When Nb₈Ag (space group #139) is calculated with PBEsol+DMFT, the Sommerfeld coefficient is 23.013 mJ/(mol K²).
When Ba₆Pt₂As (space group #12) is calculated with r2SCAN+rVV10, the E_hull is 46 meV/atom, the energy of cohesion is 3.97 eV per atom, the DOS(E_F) is 0.47 per eV per atom, the unenhanced Sommerfeld coefficient γ is 9.90 mJ/(mol K²), the D_calc is 5.09 g/cc and the formation enthalpy with spin-orbit coupling is -0.753 eV per atom.
We ran r²SCAN on SrPdCd2 (space group Cmcm) and found that its constant-volume heat capacity at 50 K is 56.0 J/(mol K), its constant-volume heat capacity at 100 K is 84.4 J/(mol K), its constant-volume heat capacity at 200 K is 95.6 J/(mol K), its constant-volume heat capacity at 298 K is 98.0 J/(mol K), its constant-volume heat capacity at 600 K is 99.2 J/(mol K) and its constant-volume heat capacity at 1000 K is 99.6 J/(mol K).
We ran r²SCAN on CaRh₅P₂ (space group #71) and found that its E_hull is 7 meV/atom, its energy of cohesion is 5.30 eV per atom, its DOS(E_F) is 0.46 per eV per atom, its unenhanced Sommerfeld coefficient γ is 8.72 mJ/(mol K²) and its D_calc is 8.36 g/cc.
When HfNb₁₁ (space group #65) is calculated with PBEsol+DMFT, the Sommerfeld coefficient is 47.94 mJ/(mol K²).
When Hf2MnFe3 (space group R-3m) is calculated with PBEsol+DMFT, the Sommerfeld coefficient is 51.006 mJ/(mol K²).
We ran PBEsol+DMFT on YMn₃Al₉ (space group #12) and found that its Sommerfeld coefficient is 35.69 mJ/(mol K²).
We ran PBEsol+DMFT on MnFe₇ (space group #225) (on the lattice of MnNi7) and found that its Sommerfeld coefficient is 87.36 mJ/(mol K²).
We ran r²SCAN on CaPd₃B (space group #11) and found that its E_hull is 70 meV/atom, its energy of cohesion is 4.69 eV per atom, its DOS(E_F) is 0.23 per eV per atom, its unenhanced Sommerfeld coefficient γ is 2.70 mJ/(mol K²) and its D_calc is 7.89 g/cc.
When KMgP (space group #129) is calculated with r²SCAN, the constant-volume heat capacity at 50 K is 17.4 J/(mol K), the constant-volume heat capacity at 100 K is 42.0 J/(mol K), the constant-volume heat capacity at 200 K is 62.7 J/(mol K), the constant-volume heat capacity at 298 K is 68.7 J/(mol K), the constant-volume heat capacity at 600 K is 73.2 J/(mol K) and the constant-volume heat capacity at 1000 K is 74.4 J/(mol K).
When LaNiAs₂ (space group #129) is calculated with PBEsol+DMFT, the Sommerfeld coefficient is 8.592 mJ/(mol K²).
When La2IrSi3 (space group Fmmm) is calculated with r²SCAN, the E_hull is 8 meV/atom, the energy of cohesion is 5.82 eV per atom, the DOS(E_F) is 0.30 per eV per atom, the unenhanced Sommerfeld coefficient γ is 4.32 mJ/(mol K²), the D_calc is 7.03 g/cc and the formation enthalpy with spin-orbit coupling is -0.982 eV per atom.
We ran r²SCAN on Ni2Cu3Zn2 (space group P-1) and found that its E_hull is 63 meV/atom, its energy of cohesion is 3.50 eV per atom, its DOS(E_F) is 0.46 per eV per atom, its unenhanced Sommerfeld coefficient γ is 7.56 mJ/(mol K²) and its D_calc is 9.00 g/cc.
We ran r²SCAN on Nb₃V₃Pt₂ (space group #155) and found that its E_hull is 29 meV/atom, its energy of cohesion is 6.03 eV per atom, its DOS(E_F) is 0.89 per eV per atom, its unenhanced Sommerfeld coefficient γ is 16.80 mJ/(mol K²), its D_calc is 10.89 g/cc and its formation enthalpy with spin-orbit coupling is -0.454 eV per atom.
When MnCuGa (space group #194) is calculated with r²SCAN, the E_hull is 0.0 meV/atom, the energy of cohesion is 3.51 eV per atom, the DOS(E_F) is 0.28 per eV per atom, the unenhanced Sommerfeld coefficient γ is 1.98 mJ/(mol K²) and the D_calc is 7.57 g/cc.
When Pd₂Pt₂Cu₅ (space group #2) is calculated with r²SCAN, the E_hull is 27 meV/atom, the energy of cohesion is 4.46 eV per atom, the DOS(E_F) is 0.41 per eV per atom, the unenhanced Sommerfeld coefficient γ is 8.73 mJ/(mol K²), the D_calc is 12.84 g/cc and the formation enthalpy with spin-orbit coupling is -0.117 eV per atom.